Calculated properties

| compound | space group | method | result |
|---|---|---|---|
| K4Y3PaS8 | R-3m | r2SCAN+rVV10 | energy above the ground-state hull 34 meV atom⁻¹; cohesive energy 5.08 eV/atom; ρ 3.69 g cm⁻³; heat of formation with spin-orbit effects included -2.070 eV/atom |
| Mg3AgAl3Ge2 | P-62m | WC | density of states within about 0.2 eV of the Fermi energy 0.310 states/eV per atom |